## N1 O1 S2 Y3 (space group C2/m, no. 12), temperature: 300 K
r2SCAN results
phononic part of the thermal conductivity: 7.7 W/mK
isotopically pure lattice thermal conductivity: 7.7 W/mK
κ_lat (grain size 100 nm): 4.7 W/mK
phonon thermal diffusivity: 4.2 mm²/s
constant-volume volumetric heat capacity ρc_v: 1.82 MJ/(m³ K)
C_v-weighted anharmonic phonon linewidth as % of frequency: 1.1

## Al4 P6 S18 (space group C2, no. 5), temperature: 600 K
r²SCAN+rVV10 results
phononic part of the thermal conductivity: 3.0 W/mK
isotopically pure lattice thermal conductivity: 3.0 W/mK
κ_lat (grain size 100 nm): 2.2 W/mK
phonon thermal diffusivity: 1.5 mm²/s
constant-volume volumetric heat capacity ρc_v: 1.92 MJ/(m³ K)
C_v-weighted anharmonic phonon linewidth as % of frequency: 3.1

## ZrP2Se6 (space group R3), at 600 K
r²SCAN+rVV10 results
phonon thermal conductivity along the a axis: 1.4 W/mK
lattice thermal conductivity along the b axis: 1.4 W/mK
κ_L along c: 0.43 W/mK

## C3 Ga1 N1 Si3 (space group Pm, no. 6), temperature: 600 K
r2SCAN results
phononic part of the thermal conductivity: 58 W/mK
isotopically pure lattice thermal conductivity: 60 W/mK
κ_lat (grain size 100 nm): 25 W/mK
phonon thermal diffusivity: 17 mm²/s
constant-volume volumetric heat capacity ρc_v: 3.34 MJ/(m³ K)
C_v-weighted anharmonic phonon linewidth as % of frequency: 0.54

## Mn3 Pt1 S8 (space group R-3m, no. 166), temperature: 300 K
r²SCAN+rVV10 results
phononic part of the thermal conductivity: 25 W/mK
isotopically pure lattice thermal conductivity: 25 W/mK
κ_lat (grain size 100 nm): 11 W/mK
phonon thermal diffusivity: 13 mm²/s
constant-volume volumetric heat capacity ρc_v: 1.93 MJ/(m³ K)
C_v-weighted anharmonic phonon linewidth as % of frequency: 0.31

## Al1 Gd3 S7 V1 (space group P63, no. 173), temperature: 600 K
r2SCAN results
phononic part of the thermal conductivity: 1.1 W/mK
isotopically pure lattice thermal conductivity: 1.1 W/mK
κ_lat (grain size 100 nm): 0.89 W/mK
phonon thermal diffusivity: 0.56 mm²/s
constant-volume volumetric heat capacity ρc_v: 1.92 MJ/(m³ K)
C_v-weighted anharmonic phonon linewidth as % of frequency: 3.5

## Ba2 Co1 O6 Te1 (space group Fm-3m, no. 225), temperature: 600 K
r²SCAN+U results
phononic part of the thermal conductivity: 2.9 W/mK
isotopically pure lattice thermal conductivity: 2.9 W/mK
κ_lat (grain size 100 nm): 2.5 W/mK
phonon thermal diffusivity: 1.0 mm²/s
constant-volume volumetric heat capacity ρc_v: 2.89 MJ/(m³ K)
C_v-weighted anharmonic phonon linewidth as % of frequency: 4.0

## Al1 Cu1 F6 (space group R-3, no. 148), temperature: 300 K
r2SCAN results
phonon thermal conductivity along the a axis: 14 W/mK
lattice thermal conductivity along the b axis: 14 W/mK
κ_L along c: 20 W/mK